formula & symmetry & system & method & remark & result \\
\hline
HfInNV & P-3m1 & - & DFT (PBEsol) & - & lowest zone-center optical phonon frequency (negative if imaginary) 63.55 1/cm; phonon-limited basal-plane resistivity at 300 K 37.17 μΩ·cm; e-ph resistivity at 300 K (I ∥ c) 125.5 μΩ·cm; λ 0.567; mean free path le of conduction electrons at 300 K 4.787 nm \\
Nb₅Ti & Cmmm & under 5 GPa & DFT (PBEsol) & - & computed E_gap 0.0 eV \\
Co₃MnTi₂ & Cmmm & - & r2SCAN meta-GGA & - & bulk elastic modulus 165 GPa \\
CoN₄NaPu₂ & Cmcm & - & r2SCAN meta-GGA & - & atomic volume 15 Å^3/atom \\
InNiRhZr & F-43m & - & r2SCAN meta-GGA & - & color coordinate L* 73; a* -7; CIELAB b* (+ yellow, − blue) -4; C*ab 8 \\
a-GeO (atomic ratio Ge:O = 33.3:66.7) & - & Cuᵢ, averaged over sites & HSE06 hybrid DFT & this method missed its lab check; a learned potential made the glass; often inside a band & vertical CTL (+1 → +2) vs. VBM 0.16 eV; +1 → +2 charge transition level below the conduction band bottom, atoms fixed in the relaxed structure of charge state +1 5.00 eV \\
AgCrO₆Te & Cc & - & r2SCAN and HSE06 & - & electronic dielectric constant 6.09; phonon contribution to the static permittivity 8.37; refr. index 2.47; refractive index anisotropy (Δn) 0.420; sub-bandgap reflectance 0.179; high-frequency polarizability α∞ 16.2 Å³ per formula unit \\
CrF₆Mg & R-3 & - & r2SCAN+U & - & F₂ release energy 2.37 eV per molecule; first-step weight loss due to F₂ release 10 % \\
In₃Pd₅ & Pbam & (010) facet, terminated by a half-occupied layer of PdIn over Pd & r2SCAN meta-GGA & - & out-of-plane displacement of outer palladium atoms (positive away from the slab centre) -0.35 Å; out-of-plane displacement of outer indium atoms (positive away from the slab centre) -0.01 Å \\
Ge2SeTe & Cm & +3% biaxial strain in the (001) plane & DFT-LDA & - & energy relative to the unstrained structure 10.06 meV atom⁻¹; half-trace of the in-plane stress tensor (compression negative) 2.235 GPa \\
adolfpateraite (KUO₂(SO₄)(OH)·H₂O) & - & - & r2SCAN meta-GGA & - & per-atom electron population of the occupied K(3p) states 6.0; K 3p-band center vs. VBM (occupied states) -10.68 eV; per-atom electron population of the occupied U(6d) states 1.7; U 6d-band center vs. VBM (occupied states) -3.31 eV; per-atom electron population of the occupied U(5f) states 2.6; U 5f-band center vs. VBM (occupied states) -1.60 eV \\
AlNb₃SnW₃ & R3 & - & PET-OMAD-S (machine-learned potential) & - & elastic stiffness c44 98.99 GPa; Voigt-Reuss-Hill Poisson ratio ν_VRH 0.314; longitudinal sound speed in the polycrystalline material 5.032 km/s; transverse acoustic velocity vT in polycrystalline form 2.622 km/s; Debye temperature from elastic constants 341.6 K \\
N₂PtTi₃ & P6₃/mmc & - & HSE06 hybrid DFT & - & computed E_gap 0.0 eV \\
MgO₆OsSr & P312 & - & r2SCAN meta-GGA & - & size of the Mg NMR quadrupolar coupling CQ 0.452 MHz; highest ν_NQR(Mg) 0.136 MHz; principal EFG component Vzz at the O site -4.98 ×10²¹ V/m²; quadrupole asymmetry parameter for oxygen 0.71; size of the O NMR quadrupolar coupling CQ 3.08 MHz; highest ν_NQR(O) 0.856 MHz \\
AgNiPt₂ & P4/mmm & - & r2SCAN meta-GGA & - & NN Ni–Pt separation 2.59 Å; distance between nearest silver atoms 2.77 Å \\
IScSe & Pmmn & - & r2SCAN+rVV10 & - & principal EFG component Vzz at the Sc site 0.58 ×10²¹ V/m²; quadrupole asymmetry parameter for scandium 0.09; size of the Sc NMR quadrupolar coupling CQ 3.07 MHz; highest ν_NQR(Sc) 0.657 MHz; principal EFG component Vzz at the Se site 2.28 ×10²¹ V/m²; quadrupole asymmetry parameter for selenium 0.40 \\